DFT results

SrNiGe2 [Cmcm], (001) surface, ending in SrNiGe2 over SrNiGe2
functional: DFT-r2SCAN
E_surf: 1.0 J/m^2

delafossite CuRhO2 [R-3m]
functional: DFT-r2SCAN
formation energy relative to the convex hull: 0.0 meV atom⁻¹
cohesive energy Ec: 4.56 eV/atom
mass density: 7.04 g/cm3

Ti2AlC (titanium aluminum carbide) [R3m]
functional: DFT-r2SCAN
phonon cutoff frequency: 687 1/cm
average phonon wavenumber: 351 1/cm
first-moment Debye temperature: 673 K
largest gap in the phonon spectrum: 175 1/cm
ZPVE: 65.2 meV atom⁻¹
specific heat capacity at constant volume cV (T = 298 K): 0.576 J/g·K
measured: Ti2AlC (211 MAX phase, P63/mmc): Debye temperature = 732 K (from elastic constants)

LaMg2NbN4 (lanthanum magnesium niobium nitride) [Pmn21], at 300 kelvin
functional: DFT-r2SCAN
phonon frequency below which 50% of the heat is carried: 52 1/cm
phonon frequency below which 90% of the heat is carried: 216 1/cm